Within r2SCAN+U, ZnFeIrO$_6$ in P$\bar{3}$1c, no. 163 is found to have a volume of 10.6 Å³ per atom. Within r2SCAN, VMoPt6 in C2/m is found to have a volume of 15.0 Å³ per atom.